DFT results

We ran PET-OMAD-S (machine-learned potential) on orthorhombic ordered Si$_{0.5}$Sn$_{0.5}$ in Imm2 and found that its lowest optical phonon at the zone centre (negative if imaginary) is 62.16 cm⁻¹, its mean linear thermal expansion coefficient at 300 K is 4.052 10⁻⁶/K, its mean Grüneisen parameter at 300 K is 0.489, its heat capacity at constant pressure at 300 K is 22.55 J/(mol K) and its entropy at 298.15 K is 32.94 J/(mol K).
We ran PET-OMAD-S (machine-learned potential) on trigonal ordered In$_{0.5}$Al$_{0.5}$P$_{0.5}$Sb$_{0.5}$ in P3m1 and found that its lowest optical phonon at the zone centre (negative if imaginary) is 46.37 cm⁻¹, its mean linear thermal expansion coefficient at 300 K is 5.019 10⁻⁶/K, its thermal expansion coefficient across the c axis at 300 K is 5.990 10⁻⁶/K, its thermal expansion coefficient along the c axis at 300 K is 3.078 10⁻⁶/K, its mean Grüneisen parameter at 300 K is 0.617 and its heat capacity at constant pressure at 300 K is 45.50 J/(mol K).
When trigonal YScAlN$_{3}$ in P3m1 is calculated with PET-OMAD-S (machine-learned potential), the lowest optical phonon at the zone centre (negative if imaginary) is 142.5 cm⁻¹, the mean linear thermal expansion coefficient at 300 K is 9.097 10⁻⁶/K, the thermal expansion coefficient across the c axis at 300 K is 9.715 10⁻⁶/K, the thermal expansion coefficient along the c axis at 300 K is 7.860 10⁻⁶/K, the mean Grüneisen parameter at 300 K is 1.880 and the heat capacity at constant pressure at 300 K is 116.88 J/(mol K).
When In3GaSb4 in P-43m is calculated with DFT (PBEsol), the lowest optical phonon at the zone centre (negative if imaginary) is 37.36 cm⁻¹, the mean linear thermal expansion coefficient at 300 K is 5.703 10⁻⁶/K, the mean Grüneisen parameter at 300 K is 0.631, the heat capacity at constant pressure at 300 K is 193.44 J/(mol K) and the entropy at 298.15 K is 344.64 J/(mol K).
We ran PET-OMAD-S (machine-learned potential) on tetragonal InAl$_{2}$P$_{2}$As in I$\bar{4}$m2 and found that its lowest optical phonon at the zone centre (negative if imaginary) is 73.49 cm⁻¹, its mean linear thermal expansion coefficient at 300 K is 3.600 10⁻⁶/K, its mean Grüneisen parameter at 300 K is 0.484, its heat capacity at constant pressure at 300 K is 131.58 J/(mol K) and its entropy at 298.15 K is 165.78 J/(mol K).
When tetragonal GaBSb$_{2}$ in P$\bar{4}$m2 is calculated with PET-OMAD-S (machine-learned potential), the lowest optical phonon at the zone centre (negative if imaginary) is 80.32 cm⁻¹, the mean linear thermal expansion coefficient at 300 K is 5.363 10⁻⁶/K, the thermal expansion coefficient across the c axis at 300 K is 5.350 10⁻⁶/K, the thermal expansion coefficient along the c axis at 300 K is 5.390 10⁻⁶/K, the mean Grüneisen parameter at 300 K is 0.703 and the heat capacity at constant pressure at 300 K is 87.92 J/(mol K).
As measured, CuGaO2 (R-3m) has a standard entropy of 83.3 J/(mol K) (298 K). When 2H-copper gallium oxide (CuGaO2) is calculated with DFT (PBEsol), the lowest optical phonon at the zone centre (negative if imaginary) is 51.62 cm⁻¹, the mean linear thermal expansion coefficient at 300 K is 6.675 10⁻⁶/K, the thermal expansion coefficient across the c axis at 300 K is 9.263 10⁻⁶/K, the mean Grüneisen parameter at 300 K is 1.089, the heat capacity at constant pressure at 300 K is 77.92 J/(mol K) and the entropy at 298.15 K is 83.96 J/(mol K).
We ran DFT (PBEsol) on trigonal ordered Ga$_{0.5}$Al$_{0.5}$P in P3m1 and found that its lowest optical phonon at the zone centre (negative if imaginary) is 85.70 cm⁻¹, its mean linear thermal expansion coefficient at 300 K is 3.635 10⁻⁶/K, its thermal expansion coefficient across the c axis at 300 K is 3.730 10⁻⁶/K, its thermal expansion coefficient along the c axis at 300 K is 3.445 10⁻⁶/K, its mean Grüneisen parameter at 300 K is 0.537 and its heat capacity at constant pressure at 300 K is 42.56 J/(mol K).